Calculated properties

DFT (r2SCAN) predicts that Al5Ga7 (C2/m, No. 12) has a states at the Fermi level per eV per atom of its element (Ga 4s) of 0.12, a states at the Fermi level per eV per atom of its element (Ga 4p) of 0.24 and a states at the Fermi level per eV per atom of its element (Al 3p) of 0.22. DFT (r2SCAN) predicts that AuCu5Ge (Cmmm, No. 65) has a states at the Fermi level per eV per atom of its element (Cu 3d) of 0.14, a states at the Fermi level per eV per atom of its element (Au 5d) of 0.098, a states at the Fermi level per eV per atom of its element (Ge 4s) of 0.050 and a states at the Fermi level per eV per atom of its element (Ge 4p) of 0.79.